Calculated properties

Sr-Au-Al compound SrAuAl₆ (P4/mmm, No. 123) by r2SCAN meta-GGA → calculated density 4.54 g/cc, energy above the convex hull of competing phases 5 meV per atom, atomization energy per atom 3.69 eV per atom, DOS at the Fermi level 0.21 per eV per atom